Computed values

TlW2SbO8 (space group P-1)
functional: DFT (r2SCAN)
volume of the conventional unit cell: 376.1 Å³
number of atoms in the cell: 24

Na7TlCl8 (space group P4/mmm)
functional: r2SCAN+rVV10
volume of the conventional unit cell: 374.7 Å³
number of atoms in the cell: 16

TiSrN2 (space group R-3m, rhombohedral)
functional: MS2
volume of the conventional unit cell (hexagonal axes): 153.4 Å³
number of atoms in the cell: 12

Al5Cu3 (space group Pmm2, orthorhombic)
functional: PET-MAD-S 1.6 (machine-learned potential)
volume of the conventional unit cell (Z = 1): 111.5 Å³

ZnCaBaNSb (space group P21/m, monoclinic)
functional: hybrid DFT (HSE06)
volume of the conventional unit cell (10 atoms): 253.3 Å³

Mg2Ag3O3 (space group R-3m, rhombohedral)
functional: DFT (r2SCAN)
volume of the conventional unit cell (hexagonal axes): 289.9 Å³
number of atoms in the cell: 24

TiGe (space group Cmcm, orthorhombic)
functional: hybrid DFT (HSE06)
volume of the conventional unit cell (Z = 4): 141.6 Å³
volume per atom: 17.70 Å³

Ru2Y5O12 (space group C2/m, monoclinic)
functional: DFT (PBEsol)
volume of the conventional unit cell: 488.7 Å³
number of atoms in the cell: 38

TlSe-type GaInTe2 (space group I4/mcm, tetragonal)
functional: r2SCAN+rVV10
volume of the conventional unit cell: 477.0 Å³
number of atoms in the cell: 16

tetragonal SRO (space group I4/mcm, tetragonal)
functional: DFT (r2SCAN)
volume of the conventional unit cell: 243.8 Å³
number of atoms in the cell: 20
volume per atom: 12.19 Å³

Al2In3SbTe6 (space group C2/m, monoclinic)
functional: DFT (r2SCAN)
volume of the conventional unit cell (24 atoms): 718.5 Å³
volume per atom: 29.94 Å³

Al2YC2 (space group P-3m1, trigonal)
functional: DFT (r2SCAN)
volume of the conventional unit cell (Z = 1): 63.85 Å³
volume per atom: 12.77 Å³

PdCaN (space group P42/mmc, tetragonal)
functional: DFT (PBEsol)
volume of the conventional unit cell (6 atoms): 97.37 Å³

BiScSe3 (space group Pnma)
functional: r2SCAN+rVV10
volume of the conventional unit cell (20 atoms): 530.0 Å³

tetragonal SrHfO3 (space group I4/mcm)
functional: hybrid DFT (HSE06)
volume of the conventional unit cell: 271.1 Å³
number of formula units Z: 4

Hg3ZnSeTe3 (space group Pmm2)
functional: Stillinger-Weber (force field)
volume of the conventional unit cell: 247.0 Å³
number of formula units Z: 1
volume per atom: 30.88 Å³

Bi2RbTlS4 (space group C2, monoclinic)
functional: DFT (r2SCAN)
volume of the conventional unit cell (Z = 2): 504.6 Å³

rock-salt calcium sulfide
functional: PET-MAD (a learned potential that was trained on r2SCAN), at its own relaxed structure and not DFT's
volume of the conventional unit cell (Z = 4): 185.8 Å³

FeMnS3 (space group P21/m, monoclinic)
functional: DFT (PBEsol)
volume of the conventional unit cell (Z = 2): 141.4 Å³

LiAlP2Se6 (space group C2)
functional: r2SCAN+rVV10
volume of the conventional unit cell (Z = 2): 461.2 Å³

Mg6InSn (space group P4/mmm)
functional: DFT-LDA
volume of the conventional unit cell: 175.8 Å³
number of atoms in the cell: 8

Al2GaInScN5 (space group Cm, monoclinic)
functional: PET-OMat-S (machine-learned potential)
volume of the conventional unit cell: 252.1 Å³
number of formula units Z: 2

Pt3MnY2Si4 (space group P-4m2, tetragonal)
functional: DFT (r2SCAN)
volume of the conventional unit cell: 166.6 Å³
number of formula units Z: 1

melilite-type ZnCa2Si2O7
functional: r2SCAN0
volume of the conventional unit cell: 301.0 Å³
number of formula units Z: 2

CuRu4Nb3 (space group I4/mmm, tetragonal)
functional: optB88-vdW
volume of the conventional unit cell: 245.5 Å³
number of atoms in the cell: 16

ZrGeTe4 (space group Cmc21, orthorhombic)
functional: vdW-DF-cx
volume of the conventional unit cell: 688.3 Å³
number of formula units Z: 4

Mg2AlGa3O8 (space group Cm)
functional: DFT (r2SCAN)
volume of the conventional unit cell: 280.4 Å³
number of atoms in the cell: 28

La3SbBiAs (space group C2/c, monoclinic)
functional: GAM
volume of the conventional unit cell: 855.8 Å³
number of formula units Z: 4

Zn2Pd2MgBa (space group P-3m1, trigonal)
functional: AM05
volume of the conventional unit cell: 125.9 Å³
number of formula units Z: 1
volume per atom: 20.98 Å³

TlSnTe2 (space group R-3m)
functional: r2SCAN+rVV10
volume of the conventional unit cell (hexagonal axes): 385.9 Å³
number of atoms in the cell: 12
volume per atom: 32.16 Å³

AgNaS (space group P4/nmm, tetragonal)
functional: DFT (r2SCAN)
volume of the conventional unit cell (6 atoms): 118.0 Å³

MgPb6Ge7O21 (space group R-3, rhombohedral)
functional: r2SCAN+rVV10
volume of the conventional unit cell (hexagonal axes): 2992 Å³
number of formula units Z: 6